Calculations on a neutral Hf-on-Zr antisite in HfZrSe4 [P-3m1] (24-atom cell, from the pure elements) with rev-vdW-DF2 (remark: doubtful: it includes the strain energy of another functional's geometry) yield a formation energy of -0.1 eV.
Calculations on a v(O)⁰ center (site 4 of 4) in HfTi₂VO₈ [Cmm2, #35] (24-atom cell, from the pure elements) with r2SCAN (remark: doubtful) yield a formation energy of 3.4 eV.
Calculations on a V(Cl)⁰ center (site 4 of 6) in ordered RuCl₁.₅Br₁.₅ [Pm, #6] (32-atom cell, from the pure elements) with r2SCAN (remark: doubtful: it includes the strain energy of another functional's geometry) yield a formation energy of 2.4 eV.
Calculations on a neutral Si vacancy in Li2SiO3 [C2221] (Si-rich) with PBEsol yield a formation energy of 11.7 eV.
With PET-OMat-S (machine-learned potential), we obtain for a V(Zr)⁰ center in anatase-type ZrO₂ [I4₁/amd, #141] (30-atom cell, Zr-rich) a formation energy of 17.2 eV.
Calculations on a neutral Ga-on-As antisite in zinc-blende GaAs [F-43m] (32-atom cell, Ga-rich) with MACE-MPA-0+D3(BJ) (machine-learned potential) yield a formation energy of 0.7 eV.
With SevenNet-0 (machine-learned potential), we obtain for a V(Cl)⁰ center (site 3 of 3) in ordered K₀.₂Na₀.₈Cl [Immm, #71] (30-atom cell, from the pure elements) a formation energy of 2.6 eV.